r2SCAN + SOC predicts that BaNiRuO6 in C2 has a m_orb(Ni) for M ∥ [−0.21 0 1] of 0.024 μB, a m_orb(Ru) for M ∥ [−0.21 0 1] of -0.008 μB, a Ni orbital moment for magnetization along the b axis of 0.019 μB and a Ru orbital moment for magnetization along the b axis of -0.034 μB.
r2SCAN meta-GGA gives CaPdO3 in P21/m a b-axis hole mass mh,b of 1.1 m₀ and an effective mass of holes in the a direction of 1.3 m₀.
DFT (PBEsol) gives the (010) surface of TaPt2Se3Te3 in Cm (3.8 Å film) a surface energy σ of 0.38 J/m2.
r2SCAN meta-GGA gives PtAlGe in F-43m an atomic volume of 17.3 Å³ per atom.
r2SCAN with HSE06 band edges gives Tl in contact with a-HfSiO4 (remark: a learned potential made the glass; doubtful) a p-type Schottky barrier of 4.93 eV.
r2SCAN meta-GGA gives GdBi3Fe4O12 in Pm an atomic volume of 11.8 Å³ per atom.
r2SCAN+U gives KLiMn2Si4O12 in C2/m (at 600 K) a cutoff frequency for 50% of the phonon heat transport of 144 cm^-1 and a cutoff frequency for 90% of the phonon heat transport of 461 cm^-1.
r2SCAN + SOC gives CaZnSn in P63mc (remark: The undoped crystal's own electrons and holes change the coefficient by 10 μV/K or more up to 10²⁰ per cm³ at 300 K, up to 10²⁰ at 600 K and up to 10²⁰ at 900 K, and the second set's often at heavier doping and lower temperature too. Those values, of which some even have their sign reversed, hang on the overlap, and on giving electrons and holes the same relaxation time. r2SCAN can close a real gap) a 300 K intrinsic carrier concentration of 2.6e+20 per cm³, a 600 K intrinsic carrier concentration of 2.8e+20 per cm³ and a 900 K intrinsic carrier concentration of 3.2e+20 per cm³.
r2SCAN+rVV10 gives C7H11ClCuN2O in P-1 an energy above the convex hull of 212 meV atom⁻¹, a cohesive energy of 4.45 eV atom⁻¹ and a ρ of 1.86 g/cm^3.
r2SCAN meta-GGA gives Ba2PdZn4Si3 in P-4m2 a CIELAB lightness L* of 78, a CIE a* of -2, a CIELAB b* (+ yellow, − blue) of -2 and a chroma (C*ab) of 3.
r2SCAN meta-GGA predicts that the interface between Hf and InP(110) has an interfacial energy γ of -1.68 J/m2.
DFT-LDA predicts that In5Ge in Cmmm (remark: doubtful: it includes the strain energy of another functional's geometry) has an enthalpy of formation of 0.09 eV atom⁻¹.
r2SCAN meta-GGA predicts that TiTaSi in Fddd has an elastic constant C11 of 388 GPa, an elastic constant C12 of 81.5 GPa, an elastic constant C13 of 119 GPa, an elastic constant C22 of 381 GPa, an elastic constant C23 of 102 GPa and an elastic constant C33 of 333 GPa.
r2SCAN meta-GGA gives Th2Cd3Pb3 in Pmmm a PDOS(EF) of thorium 6d orbitals per eV per atom of Th of 0.73, a PDOS(EF) of thorium 5f orbitals per eV per atom of Th of 0.45, a PDOS(EF) of cadmium 4d orbitals per eV per atom of Cd of 0.009, a PDOS(EF) of lead 6s orbitals per eV per atom of Pb of 0.036 and a PDOS(EF) of lead 6p orbitals per eV per atom of Pb of 0.36.
r2SCAN meta-GGA predicts that CuZnSb in F-43m has an unscreened plasma frequency of 5.95 eV, a Fermi velocity vF (rms) of 9.95 ×10⁵ m/s and a ρλ of 14.2 ×10⁻¹⁶ Ω m².
r2SCAN+U predicts that CuPtAsO6 in C2/c has a magnetic moment of 0.22 μ_B/atom.
r2SCAN with HSE06 band edges predicts that a Sn substitutional on In (Sn_In) in ScInO3 in R-3 has a no. of unpaired e⁻ (charge +1) of 0.00, a no. of unpaired e⁻ (charge 0) of 1 and a no. of unpaired e⁻ (charge -1) of 0.00.
r2SCAN meta-GGA predicts that Na5V2N5 in C2/m has a n(V 3d) per atom summed over filled states of 3.2, a band center ε_3d − E_VBM of occupied V states of -2.79 eV, a n(N 2p) per atom summed over filled states of 4.3 and a band center ε_2p − E_VBM of occupied N states of -2.11 eV.
r2SCAN, for one domain at 0 K predicts that MgAl3GeN5 in C2221 has an absolute value of the piezoelectric charge constant d33 along the c axis of 0.0 pC/N.
rev-vdW-DF2 gives B1 barium monoxide (uniaxially strained by +1.6% along [001]) an E(ε) − E(0) of 1.955 meV atom⁻¹ and a uniaxial stress σ (positive in tension) of 1.730 GPa.
r2SCAN meta-GGA predicts that Cu2Sn in P4/nmm has an ε″ (interband, 3 eV) of 11 and an ε″ (interband, 5 eV) of 6.7.
r2SCAN meta-GGA gives CaCuSi4O10 in P4/ncc a compression modulus of 110 GPa.
r2SCAN + SOC gives K2NaCrO4 in I-4 an orbital magnetic moment of chromium with spins along c of -0.002 μB and a m_orb(Cr) for M ∥ [0.90 1 0] of -0.018 μB.
r2SCAN+rVV10 shifted to the HSE06 gap gives Mg2MnTe3 in Cc an index of refraction at 589 nm approximately perpendicular to the bc-plane of 2.45, a principal refractive index at 589 nm approximately along b* of 2.45 and a refractive index n in the crystallographic c direction at λ = 589 nm of 2.47.
r2SCAN+rVV10 with HSE06 band edges gives the TlBiS2(10-14)/ZnGa2O4(100) interface a VBO (film relative to the substrate) of 3.24 eV and a CBO (film relative to the substrate) of -0.779 eV.
r2SCAN+rVV10 gives Sn4AsSe3 in I4/mmm an EF-referenced center of mass of the occupied As 4p partial DOS of -3.06 eV, a n(Se 4p) per atom summed over filled states of 4.5 and an EF-referenced center of mass of the occupied Se 4p partial DOS of -3.52 eV.
r2SCAN meta-GGA predicts that Be2Am2GeO7 in P-421m has an absolute difference between majority- and minority-spin VBM energies of 2.10 eV and an absolute difference between majority- and minority-spin CBM energies of 2.29 eV.
r2SCAN with HSE06 band edges gives Al on B's site in CaMgB14 in Imma (site 16j at 0.16 0.06 0.84) a ZPL position for electron capture by a center of charge +1 of 1.30 eV, a reorganisation energy λ for electron capture by a centre of charge +1 of 0.36 eV, an average vibrational quantum for electron capture by a centre of charge +1 of 65 meV, a lower bound on the Huang–Rhys factor S for electron capture in charge state +1 of 5.5, a classical ΔEb for nonradiative electron capture at charge +1 of 0.62 eV and a PL peak position for radiative electron capture by the +1 charge state of 0.94 eV.
HSE06 hybrid DFT gives barium monosilicide in Cmcm a theoretical energy gap of 0.00 eV.
r2SCAN+rVV10 gives Ti3Pb in Cmcm a density of electronic states g(E) within roughly 0.2 eV on either side of the Fermi level of 0.966 states/eV per atom.
HSE06 + SOC predicts that Sr8P5F in I-4 has a 900 K intrinsic carrier concentration of 2e+15 per cm³.
r2SCAN shifted to the HSE06 gap predicts that Sc2PdPtSb2 in Pm has an index of refraction at 589 nm approximately perpendicular to the bc-plane of 4.63, a principal index of refraction at λ = 589 nm with vibration direction 8° from c of 4.63 and a RI at 589 nm (along b) of 4.64.